Calculated properties

| Compound | Symmetry | Theory | Result |
|---|---|---|---|
| Ag2Al2Te3S | C2, no. 5 | r²SCAN+rVV10 | cell volume V 441.9 Å³; number of formula units Z 2 |
| Sr2HfTiO6 | P4/mmm, no. 123 | DFT-r2SCAN | cell volume V 129.6 Å³; number of atoms in the cell 10 |
| MgMoN2 | P63/mmc | PET-OMat-S (machine-learned potential) | cell volume V 78.42 Å³; number of formula units Z 2; volume per atom 9.802 Å³ |
| C36H30Se6 | P-1, no. 2 | rVV10 | cell volume V 801.0 Å³; number of atoms in the cell 72 |